Calculated properties

1. 1T-PtSe2 (P-3m1): LDA cell volume V 57.58 Å³, number of formula units Z 1
2. VMn2 (C2/m): r2SCAN+rVV10 (remark: doubtful) cell volume V (12 atoms) 166.1 Å³, volume per atom 13.84 Å³
3. BaCaSSe₃Sr₂ (No. 6): optB88-vdW cell volume V (8 atoms) 243.9 Å³
4. ZrAs8O18 (C2/c): r2SCAN cell volume V 1493 Å³, number of formula units Z 4, volume per atom 13.82 Å³
5. Cs3KO2 (R-3m): r2SCAN cell volume V (hexagonal axes) 1196 Å³, number of formula units Z 6
6. AgBiO₂ (No. 166): MACE-MPA-0 (machine-learned potential) cell volume V (hexagonal axes, 12 atoms) 190.8 Å³
7. Sb2Se3 (R-3m): HSE06+D3 cell volume V (hexagonal axes, 15 atoms) 381.4 Å³
8. Cu2InAlS2Se2 (P1): HSE06 cell volume V 172.9 Å³, number of atoms in the cell 8
9. N₆Ta₃Ti₂W (No. 143): CHGNet 0.3.0 (machine-learned potential) cell volume V 133.5 Å³, number of atoms in the cell 12
10. CInNi₃ (No. 194): r2SCAN cell volume V 114.2 Å³, number of formula units Z 2
11. CsCl-type FeTi: r2SCAN cell volume V 25.36 Å³, number of atoms in the cell 2
12. InB3N2P2 (Pmm2): MACE-MPA-0+D3(BJ) (machine-learned potential) (remark: doubtful: it relaxed to a cell whose proportions differ from the given one's by over 8%) cell volume V 117.3 Å³, number of atoms in the cell 8
13. N₂OZn₂Zr (No. 186): r2SCAN cell volume V 469.4 Å³, number of atoms in the cell 36, volume per atom 13.04 Å³
14. ScAsO4 (I41/a): r2SCANh cell volume V (24 atoms) 245.8 Å³
15. Ag₂O₅Ru (No. 107): rev-vdW-DF2 cell volume V 240.7 Å³, number of atoms in the cell 16
16. Bi₂CdS₄ (No. 12): r2SCANh cell volume V 706.4 Å³, number of atoms in the cell 28
17. Cl₄Cu₂Zn (No. 121): GFN1-xTB (tight binding) cell volume V (Z = 2) 329.5 Å³
18. P₁₄SnZn (No. 62): r2SCAN cell volume V (64 atoms) 1357 Å³
19. MoN (P63/mmc): PBEsol cell volume V 78.60 Å³, number of atoms in the cell 8
20. antifluorite dilithium telluride: HSE06+D3 cell volume V (12 atoms) 248.5 Å³
21. CdCl₆Rb₄ (No. 167): r2SCAN+rVV10 cell volume V (hexagonal axes) 2037 Å³, number of atoms in the cell 66
22. GeIn₂Te (No. 122): r2SCAN+rVV10 cell volume V (Z = 4) 515.4 Å³
23. Cd₂HgS₆Zn₃ (No. 156): r2SCAN+SOC cell volume V 268.8 Å³, number of formula units Z 1
24. Cd₂SeTe (No. 160): bond-order (force field) cell volume V (hexagonal axes) 367.9 Å³, number of formula units Z 3, volume per atom 30.66 Å³
25. metaboric acid (HBO₂) (No. 166): HSE06 cell volume V (hexagonal axes, 12 atoms) 65.28 Å³
26. CoCuMn₂Sb₂ (No. 160): PET-OMat-S (machine-learned potential) cell volume V (hexagonal axes) 317.5 Å³, number of formula units Z 3
27. BaLa₂Si₄SrZn₄ (No. 12): HSE06 cell volume V (24 atoms) 578.8 Å³
28. As₂CsMg₂Rb (No. 99): PET-OMAD-S (machine-learned potential) cell volume V 174.9 Å³, number of formula units Z 1, volume per atom 29.15 Å³
29. Cl₃Ge₂H₇ (No. 1): rev-vdW-DF2 cell volume V 220.0 Å³, number of formula units Z 1
30. Cs₂HIRb₂Te (No. 44): HSE06 cell volume V 633.6 Å³, number of atoms in the cell 14, volume per atom 45.26 Å³
31. GaIn₂N₃ (No. 164): LDA cell volume V (Z = 1) 68.23 Å³
32. sodium tetrathiosilicate (Na₄SiS₄) (No. 215): PBE cell volume V (9 atoms) 198.9 Å³, volume per atom 22.10 Å³